Simulation summary

HISS gives NbRuNiAl in F-43m a unit cell volume (16 atoms) of 220.3 Å³.